First-principles data

* Ca2PdPt3Si4 [No. 115]: r2SCAN meta-GGA energy above the hull (EAH) 0.0 meV atom⁻¹, E_coh 5.38 eV per atom, density of states at the Fermi energy 0.41 per eV per atom, band-structure Sommerfeld coefficient γ_band 9.7 mJ/(mol K²), D_calc 8.45 g/cm^3, spin-orbit-corrected formation energy per atom -0.974 eV per atom